DFT results

Q: What does r2SCAN+rVV10 give for monoclinic RbRhPuS₃ in P2₁/m?
A: The N_4d(E_F) of Rh in states/(eV·Rh atom) is 1.00, the N_6d(E_F) of Pu in states/(eV·Pu atom) is 0.11, the N_5f(E_F) of Pu in states/(eV·Pu atom) is 1.69 and the N_3p(E_F) of S in states/(eV·S atom) is 0.19.

Task: estimate the r²SCAN result for cubic MgIrPdZn in F4̄3m.
Answer: N_5d(E_F) of Ir in states/(eV·Ir atom) 0.64, N_4d(E_F) of Pd in states/(eV·Pd atom) 0.25 and N_3d(E_F) of Zn in states/(eV·Zn atom) 0.011

Task: estimate the r2SCAN+rVV10 result for rhombohedral Cu₄GaTe₅ in R3m.
Answer: N_3d(E_F) of Cu in states/(eV·Cu atom) 0.37, N_4s(E_F) of Ga in states/(eV·Ga atom) 0.043, N_4p(E_F) of Ga in states/(eV·Ga atom) 0.060, N_5s(E_F) of Te in states/(eV·Te atom) 0.015 and N_5p(E_F) of Te in states/(eV·Te atom) 0.73

Task: estimate the r²SCAN result for rhombohedral AuGaSn₂ in R3m.
Answer: N_5d(E_F) of Au in states/(eV·Au atom) 0.099, N_4s(E_F) of Ga in states/(eV·Ga atom) 0.096, N_4p(E_F) of Ga in states/(eV·Ga atom) 0.33, N_5s(E_F) of Sn in states/(eV·Sn atom) 0.083 and N_5p(E_F) of Sn in states/(eV·Sn atom) 0.41

Task: estimate the r²SCAN result for ZrMo2Al4 in I4/mmm.
Answer: N_4d(E_F) of Zr in states/(eV·Zr atom) 0.97, N_4d(E_F) of Mo in states/(eV·Mo atom) 0.75 and N_3p(E_F) of Al in states/(eV·Al atom) 0.12

Task: estimate the r²SCAN result for rhombohedral Mg₂Ta₂Ir₃ in R3̄m.
Answer: N_5d(E_F) of Ta in states/(eV·Ta atom) 0.35 and N_5d(E_F) of Ir in states/(eV·Ir atom) 0.19

Q: What does r²SCAN give for monoclinic PdCuAg₄ in C2/m?
A: The N_4d(E_F) of Pd in states/(eV·Pd atom) is 0.25, the N_3d(E_F) of Cu in states/(eV·Cu atom) is 0.074 and the N_4d(E_F) of Ag in states/(eV·Ag atom) is 0.045.

Q: What does r²SCAN give for rhombohedral LaNi₄Ge₂ in R3̄m?
A: The N_5d(E_F) of La in states/(eV·La atom) is 0.73, the N_4f(E_F) of La in states/(eV·La atom) is 0.10, the N_3d(E_F) of Ni in states/(eV·Ni atom) is 0.85, the N_4s(E_F) of Ge in states/(eV·Ge atom) is 0.027 and the N_4p(E_F) of Ge in states/(eV·Ge atom) is 0.42.